DFT (r2SCAN) gives Cu2ZnSnS4 [I-4, No. 82] a specific heat capacity at 300 K of 0.419 kJ/(kg K).
DFT (r2SCAN) predicts that PbTi3O7 [P2_1/m, No. 11] has a specific heat capacity at 300 K of 0.464 kJ/(kg K).
r²SCAN+U predicts that Mn3V2O8 [Cmce] has a specific heat capacity at 300 K of 0.633 kJ/(kg K).
r²SCAN+rVV10 gives 3R-MoSeS a specific heat capacity at 300 K of 0.318 kJ/(kg K).